Simulation summary

- ordered CdS0.75Se0.25 [I4/mmm]: HSE06 hybrid DFT unit-cell volume 335.3 Å³, number of atoms in the cell 16
- TaWCo4B2 [P2_1/m]: r2SCAN meta-GGA cell volume 168.3 Å³, number of atoms in the cell 16, volume per atom 10.52 Å³
- Y2AuSb4 [P-4m2]: r2SCAN+rVV10 unit cell volume (7 atoms) 183.4 Å³, volume per atom 26.20 Å³
- NaAcMo2O8 [I-4]: r2SCAN meta-GGA unit cell volume (Z = 2) 349.9 Å³, volume per atom 14.58 Å³
- MgScAlO4 [R3m]: PET-OMAD-S (machine-learned potential) unit cell volume (hexagonal axes, 21 atoms) 226.1 Å³
- InGa2PAs2 [P3m1]: GGA-PBE cell volume (6 atoms) 147.8 Å³, volume per atom 24.63 Å³
- BiSbSe2Te [R3m]: PBEsol+D3(BJ) unit cell volume (hexagonal axes) 408.2 Å³, number of formula units Z 3
- Cs2K2OCl2 [I4/mmm]: SCAN cell volume 459.3 Å³, number of formula units Z 2, volume per atom 32.80 Å³